DFT results

At the PET-OMat-S+D3(BJ) (machine-learned potential) level, monoclinic ScInAl<sub>2</sub>N<sub>4</sub> (C2/m, no. 12) shows a lowest optical phonon at the zone centre (negative if imaginary) of 162.7 cm⁻¹.
At the GGA-PBEsol level, orthorhombic NiFe<sub>6</sub>Ge<sub>6</sub> (Immm, no. 71) shows a density of states within about 0.4 eV of the Fermi level of 0.841 states/eV per atom, a spin polarisation near the Fermi level of -50.45 % and a largest spin moment on one atom of 1.490 μB.
According to r2SCAN with HSE06 band edges, an indium dopant on a cadmium site (In<sub>Cd</sub>) in tetragonal ordered Cd<sub>0.5</sub>Zn<sub>0.5</sub>S (P-4m2, no. 115) (in the growth that favours it most) has a formation energy with Fermi level at valence band top (charge +1) of -1.65 eV, a formation energy with Fermi level at valence band top (charge 0) of 0.86 eV and a formation energy with Fermi level at valence band top (charge -1) of 3.98 eV.
At the GGA-PBEsol level, monoclinic LaIn<sub>2</sub>BiS<sub>4</sub> (P2/m, no. 10) shows a bulk modulus of 44 GPa.
At the r2SCAN+rVV10 level, rhombohedral Cs<sub>3</sub>KCdCl<sub>6</sub> (R-3c, no. 167) shows a mean Bader charge (Cs) of 0.86 e, a mean Bader charge (K) of 0.85 e, a mean Bader charge (Cd) of 1.20 e and a mean Bader charge (Cl) of -0.77 e.
At the r2SCAN+U level, rhombohedral Li<sub>4</sub>VCl<sub>6</sub>F (R3m, no. 160) shows an electron mass (in the ab plane) of 8.1 m_e and an electron mass (along c) of 9.1 m_e.
At the MACE-MPA-0 (machine-learned potential) level, trigonal AlGa<sub>2</sub>N<sub>2</sub>P (P3m1, no. 156) shows a shear modulus (Hill average) of 55.24 GPa, a Young's modulus (Hill average) of 141.5 GPa, an elastic constant C11 of 172.0 GPa, an elastic constant C12 of 60.76 GPa, an elastic constant C13 of 66.08 GPa and an elastic constant C33 of 256.8 GPa.
According to r2SCAN meta-GGA, orthorhombic SrRh<sub>5</sub>P<sub>2</sub> (Immm, no. 71) has a share of the positive part of the expansion at 300 K that modes with a negative Grüneisen parameter cancel, by r2SCAN of 0.00 %, a mean linear thermal expansion at 300 K in the full quasi-harmonic approximation by r2SCAN of 12.0 10⁻⁶/K and a thermal stress on silicon for each kelvin (from the expansion by r2SCAN) of 2.13 MPa/K.
According to r2SCAN+rVV10, tetragonal HgCdGeSe<sub>4</sub> (I-4, no. 82) has a calculated least direct gap of 1.00 eV and a calculated band gap with spin-orbit coupling of 0.89 eV.
At the r2SCAN+SOC level, conduction electrons in monoclinic CsSbS<sub>2</sub> (P2<sub>1</sub>/c, no. 14) shows a Seebeck coefficient at 600 K (doping 1e+18 per cm³) of -612 μV/K, a Seebeck coefficient at 600 K (doping 1e+19 per cm³) of -414 μV/K, a Seebeck coefficient at 600 K (doping 1e+20 per cm³) of -216 μV/K and a Seebeck coefficient at 600 K (doping 1e+21 per cm³) of -37 μV/K.
According to r2SCAN+U, BiCr(SeO3)3 (P212121) has an electrons per atom (filled shells, Se 4p) of 2.1, a band centre from the valence band top (filled shells, Se 4p) of -5.35 eV, an electrons per atom (filled shells, O 2p) of 4.9 and a band centre from the valence band top (filled shells, O 2p) of -3.33 eV.
At the r2SCAN meta-GGA level, AcIr2Ge2 (P4/nmm) shows a density of 12.90 g/cm³, an energy above competing phases of -48 meV/atom, a cohesive energy of 5.91 eV/atom and a states at Fermi level of 0.54 per eV per atom.
According to GGA-PBEsol, orthorhombic V<sub>2</sub>MoO<sub>8</sub> (Cmm2, no. 35) (+1% uniaxial strain along [100]) has a lowest optical phonon at the zone centre (negative if imaginary) of -165.4 cm⁻¹.
At the GGA-PBEsol level, monoclinic ordered Rb<sub>0.2</sub>Na<sub>0.8</sub>I (110) (C2/m, no. 12) (8.8 Å film) shows a surface electron affinity of 2.41 eV.
At the r2SCAN+U level, MnTaV2O8 (Cmmm) shows a volume of 10.4 Å³/atom.
At the revTPSS level, tetragonal Cu<sub>5</sub>Zn<sub>2</sub>Ge (I4/mmm, no. 139) shows a magnetic moment of 0.00 μB/atom.